r²SCAN predicts that orthorhombic Y$_{3}$Au$_{4}$Sn$_{4}$ [Immm] has a N(E$_{F}$) with SOC of 0.19 per eV per atom.
r2SCAN+rVV10 predicts that triclinic HgAuF$_{5}$ [P$\bar{1}$] has an average Bader volume per Hg atom of 17.2 Å^3, an average Bader volume per Au atom of 17.4 Å^3 and an average Bader volume per F atom of 11.9 Å^3.